Simulation summary

LiCa₂AsO (P4/mmm) by MACE-MPA-0 (machine-learned potential) => conventional cell volume 91.30 Å³, number of atoms in the cell 5